Calculations on Ag(001) in contact with Hf-terminated orthorhombic perovskite-structured SrHfO₃(010) with r2SCAN+rVV10 yield a metal–substrate distance of 2.34 Å.

With r2SCAN with HSE06 band edges, we obtain for a N(S) center in TlAlGeS₃ in P2₁/m (2e site (0.64, 0.25, 0.4)) a (0/−1) thermodynamic transition level above the valence band edge of 0.01 eV and a (0/−1) thermodynamic transition level below the conduction band edge of 1.10 eV.

With HSEsol, we obtain for Zr₃Ag₃Cu₂ in P6̄2m a computed E_g of 0.00 eV.

Calculations on Ga₄Se₄TeS in Pmm2 ((2+2) SL) with r2SCAN yield an average distance from S to its 2 nearest neighbors of 2.248 Å.

Calculations on LiCdSbF₆ in P312 with r2SCAN yield an energy offset between the first and second valence bands of 2.48 eV.

With r2SCAN with HSE06 band edges, we obtain for a C(As) center in BeSiAsP in I2₁2₁2₁ a (0/−1) thermodynamic transition level above the valence band edge of 0.07 eV and a (0/−1) thermodynamic transition level below the conduction band edge of 1.46 eV.

With r2SCAN+U shifted to the HSE06 gap, we obtain for MnTi(PO₄)₂ in P2₁/m a RI (long-wavelength limit) of 1.84, a high-frequency dielectric constant of 3.40, a refractive index at a wavelength of 589 nm of 1.91, a birefringence in the long-wavelength limit of 0.051, a birefringence at 589 nm of 0.051 and an Abbe number (ν_d) of 13.

Calculations on GaF₃ in Pnma with HSE06 yield a computed E_g of 7.71 eV. Measurements on GaF3 (R-3c) find a band gap of 9.8 eV.

With r2SCAN, we obtain for MgZrAu₂Ga₂ in P6̄m2 a formation energy from the elements of -0.57 eV/atom.

Calculations on a Ga(Sn) center in Ga₄SnO₇ in Pmn2₁ (at the chemical potential limit most favorable to the defect) with r2SCAN with HSE06 band edges yield an E_form (E_F at midgap) of 1.62 eV.

With r2SCAN, we obtain for Mg₅Pd₆Cu in Immm an absorption cross section per unit volume of a small sphere in water from 400 to 700 nm of 27 μm²/μm³ and an absorption cross section per unit volume of a small sphere in water from 700 to 1350 nm of 4.5 μm²/μm³.

Calculations on Ga₅N₂PAs₂ in R3m with r2SCAN-L yield a N(E) within ~0.2 eV of E_F of 0.060 states/eV per atom.